Gallium on the zinc site in Ga2ZnSe4 (space group P-42m, No. 111) (under the most favorable growth conditions for the defect) was studied in r²SCAN with HSE06 band edges, where its formation energy E_f of the defect with charge +1 for a Fermi level at the top of the valence band equals -1.31 eV, its formation energy E_f of the defect with charge 0 for a Fermi level at the top of the valence band equals 0.84 eV and its formation energy E_f of the defect with charge -1 for a Fermi level at the top of the valence band equals 3.60 eV. Yttrium replacing calcium in Ga3LaCaS7 (space group P2_1, No. 4) (under the most favorable growth conditions for the defect) was studied in r²SCAN with HSE06 band edges, where its formation energy E_f of the defect with charge +1 for a Fermi level at the top of the valence band equals -1.59 eV, its formation energy E_f of the defect with charge 0 for a Fermi level at the top of the valence band equals 1.46 eV and its formation energy E_f of the defect with charge -1 for a Fermi level at the top of the valence band equals 3.85 eV.